Simulation summary

Q: What does r²SCAN give for the (100) surface of Pd5Au2O8 (C2/m) (remark: may be polar)?
A: The surface energy is 1.1 J/m².